Calculated properties

According to PBE+U, Mo1 O5 V1 [P4/n] has a unit-cell volume of 209.7 Å³ and a number of formula units Z of 2.

At the GGA-PBEsol level, Al1 Ru7 [P-6m2] shows a volume of the conventional unit cell of 107.0 Å³ and a number of atoms in the cell of 8.

According to PET-OMAD-S (machine-learned potential), Cu2 Mg1 Se2 [P-4m2] has a volume of the unit cell of 95.22 Å³ and a number of atoms in the cell of 5.

According to LDA, Xe [P6_3/mmc] has a unit cell volume of 100.0 Å³ and a number of atoms in the cell of 2.

According to PET-OMAD-S (machine-learned potential), In1 K1 Se2 [I4/mcm] has a volume of the conventional unit cell of 442.2 Å³, a number of formula units Z of 4 and a volume per atom of 27.64 Å³.

According to r²SCAN, Cu4 Ga2 Zn3 [P4/mmm] has a volume of the conventional unit cell of 120.7 Å³ and a number of formula units Z of 1.

According to PET-OMAD-S+D3(BJ) (machine-learned potential), GaSbSe [Pm] has a cell volume (6 atoms) of 160.0 Å³.

According to HISS, Al3 Cu1 La1 [I4mm] has a unit-cell volume of 196.2 Å³, a number of formula units Z of 2 and a volume per atom of 19.62 Å³.

At the LDA level, K2SeBr6 [Fm-3m] shows a unit cell volume (Z = 4) of 1045 Å³.

At the PET-OMat-S (machine-learned potential) level, Ge3 Pb1 Se2 Te2 [Fmm2] shows a unit cell volume of 929.9 Å³ and a number of atoms in the cell of 32.

According to GGA-PBEsol, Ga3 Ir2 Rh1 Zr3 [P-62m] has a unit cell volume (Z = 1) of 150.6 Å³.

According to PET-OMat-S (machine-learned potential), Fe1 Pd1 Sc1 Zr1 [I4/mmm] has a volume of the unit cell (16 atoms) of 271.2 Å³.

At the r²SCAN+rVV10 level, Be1 C1 N2 [Cm] shows a unit cell volume of 359.6 Å³ and a number of formula units Z of 10.

According to r²SCAN+rVV10, Cr2 Mg2 S5 [Pmc2_1] has a unit cell volume of 1314 Å³ and a number of formula units Z of 8.

At the HSEsol level, LaScPt2Zn [I-4m2] shows a volume of the conventional unit cell of 203.5 Å³, a number of atoms in the cell of 10 and a volume per atom of 20.35 Å³.

According to GGA-PBEsol, Ag1 Ti1 V5 W3 [P4/nmm] has a cell volume V (Z = 2) of 287.8 Å³.